crystal  space group  case  theory  remark  result
BaTe2O6  Cmcm  -  PBEsol  -  atomic volume 15 Å3/atom
FeB4  P42/nmc  (100) surface, no spin  r2SCAN  may be polar  surface formation energy 3.0 J m-2
K2SiSeS2  C2/m, no. 12  -  r2SCAN+rVV10  -  ΔE_hull 3 meV/atom; cohesive energy E_c 3.84 eV per atom; density 2.47 g/cm^3
MgAl2Si6O16  P1, no. 1  -  r2SCAN  -  maximum e_31,f 0.20 C/m²; largest energy harvesting figure of merit e_31,f²/ε 0.92 GPa
Y2ZnO4  C2/m  Y vacancy, site 4i at 0.11 0 0.45  HSE06  -  (0/-1) level relative to the valence band maximum 1.21 eV; (0/-1) level's depth below the conduction band minimum 3.42 eV; (-1/-3) level relative to the valence band maximum 1.83 eV; (-1/-3) level's depth below the conduction band minimum 2.80 eV
Ru2IrCuAl2  P4/mmm, no. 123  (1 0 1) facet, thickness t = 8.4 Å  BEEF-vdW  -  electron work function 4.5 eV
C10H15NO2S  P21  -  r2SCAN+rVV10  -  electron DOS effective mass 20 m₀; N_c at room temperature 2.3e+21 cm⁻³; energy separation to the next conduction band 0.00 eV; hole eff. mass 6.9 m₀; density of states effective mass of holes 12 m₀; hole effective density of states (Nv) at room temperature 9.8e+20 cm⁻³
La5IrGa2  Pbam  (100) surface, 19.8 Å film  HSE12s  -  computed band-gap energy 0.0 eV
fcc Pr  Fm-3m  -  r2SCAN  -  interstitial electron count per f.u. 0.03
coldwellite (Pd3Ag2S)  -  (2 1 0) facet  r2SCAN  -  electron work function 4.7 eV
CaSc2O4  Fd-3m, no. 227  nitrogen-on-oxygen substitution (N(O))  r2SCAN with HSE06 band edges  further charges may be stable  no-phonon line energy for electron trapping by the defect in charge state 0 3.38 eV; structural relaxation energy after a defect of charge 0 captures an electron 1.12 eV; avg. phonon energy (e⁻ capture at q = 0) 61 meV; lower-bound Huang-Rhys factor for capture of an electron by the defect with charge 0 18.4; classical barrier for nonradiative electron capture in the 0 charge state 1.13 eV; luminescence band maximum for radiative capture of an electron by the defect with charge 0 2.26 eV
Mg2Ga3AlO8  C2/m, no. 12  neutral lithium interstitial (Li(i)), 28-atom simulation cell, with respect to the elemental phases  revTPSS  doubtful: it includes the strain energy of another functional's geometry  defect formation energy 2.4 eV
CaPb2ZnTe2O12  P-3, no. 147  -  G0W0@r2SCAN  -  computed electronic energy gap E_g in the G0W0 approximation 3.09 eV
Hf2Mo3Cr  R-3m  -  r2SCAN  -  bulk modulus B_0 183 GPa
Ga2Al2BAs5  R3m, no. 160  neutral boron-on-gallium antisite (B(Ga)) (site 1 of 2), 40-atom simulation cell, with respect to the elemental phases  PET-OMAD-S+D3(BJ) (machine-learned potential)  -  defect formation energy 1.2 eV
Ga0.5In0.5TaO4  P2/c, no. 13  random solid solution  HSE06  -  band gap from the valence band maximum to the conduction band edge near k = (0.29, 0.49, 0.35) 5.44 eV; energy gap to the conduction band edge at the zone-boundary point k = (0, 0.5, 0) 5.60 eV